formula, method, result
TaN(11-20) [P-62m]/Ca4Al6O13(100) [I-43m] stack, r2SCAN+rVV10, shortest distance across 1.82 Å
TiSi2(111) [Fddd]/Al2O3(100) [C2/m] stack, r2SCAN+rVV10, shortest distance across 2.80 Å; interface dipole 0.33 eV
Fe(110) [Im-3m]/InGaAs2(100) [P-4m2] [zincblende (110)] stack, r2SCAN+rVV10, shortest distance across 2.38 Å; interface dipole 0.26 eV
Pbcn FeAl3Si2(100) on P-3m1 TiS2(0001), r2SCAN+rVV10, shortest distance across 2.27 Å; interface dipole -1.22 eV
Ti5Si3(10-11) [P6_3/mcm]/PbTiO3(100) [P4mm] stack, r2SCAN+rVV10, shortest distance across 1.81 Å; interface dipole -0.08 eV
CoSn2(101) [I4/mcm]/Ba2ZrO4(001) [I4/mmm] stack, r2SCAN+rVV10, shortest distance across 2.20 Å; interface dipole 2.64 eV
GaN(11-20) [P6_3mc]/PrAlO3(01-12) [R-3c] stack, r2SCAN+rVV10, shortest distance across 1.87 Å
SiO2(10-10) [P3_221]/SrCaGe(001) [Pnma] stack, r2SCAN+rVV10, shortest distance across 2.28 Å
Fm-3m Rh(110) on P-3m1 SnSe2(0001), r2SCAN+rVV10, shortest distance across 2.34 Å; interface dipole -0.77 eV
AuSn(10-10) [P6_3/mmc]/InGaN2(010) [Pmc2_1] [wurtzite (10-10)] stack, r2SCAN+rVV10, shortest distance across 2.15 Å; interface dipole 0.09 eV
Nb(110) [Im-3m]/Mg3BN3(10-10) [P6_3/mmc] stack, r2SCAN+rVV10, shortest distance across 1.94 Å; interface dipole 1.96 eV
TiIr3(100) [Pm-3m]/CuSbS2(001) [Pnma] stack, r2SCAN+rVV10, shortest distance across 2.29 Å; interface dipole 0.38 eV
Rh(111) [Fm-3m]/InGaP2(100) [P-4m2] [zincblende (110)] stack, r2SCAN+rVV10, shortest distance across 2.19 Å; interface dipole 0.839 eV
ThN(100) [Fm-3m]/SiSe2(010) [Ibam] stack, r2SCAN+rVV10, shortest distance across 2.95 Å; interface dipole -1.55 eV
Pt2B(0001) [P6_3/mmc]/HfO2(001) [P4_2/nmc] stack, r2SCAN+rVV10, shortest distance across 2.09 Å; interface dipole 0.53 eV
Ima2 Ba2In2O5(100) on I41/amd Mg2NF(001), r2SCAN+rVV10, shortest distance across 2.00 Å
NiAl(111) [Pm-3m]/Zn3Mo2O9(001) [P2_1/m] stack, r2SCAN+rVV10, shortest distance across 1.79 Å; interface dipole -0.0207 eV
R-3m PtCoO2(0001) on Fm-3m Li2Te(111), r2SCAN+rVV10, shortest distance across 2.38 Å; interface dipole 2.80 eV
Cu2ZnSnS4(100) [I-4]/Bi2GeO5(100) [Cmc2_1] stack, r2SCAN+rVV10, shortest distance across 1.95 Å
Cu(100) [Fm-3m]/PbTiO3(100) [P4mm] stack, r2SCAN+rVV10, shortest distance across 2.04 Å; interface dipole 0.92 eV
In(001) [I4/mmm]/AsS2(100) [P2_1] stack, r2SCAN+rVV10, shortest distance across 2.59 Å; interface dipole -0.329 eV
Pb(100) [Fm-3m]/Ga7Te10(01-12) [R32] stack, r2SCAN+rVV10, shortest distance across 2.77 Å; interface dipole -1.14 eV
Ag3Sn(001) [Pmmn]/KPrO2(0001) [R-3m] stack, r2SCAN+rVV10, shortest distance across 3.20 Å; interface dipole 2.52 eV
Ni3Sn4(001) [C2/m]/BAs(110) [F-43m] stack, r2SCAN+rVV10, shortest distance across 2.08 Å; interface dipole -0.64 eV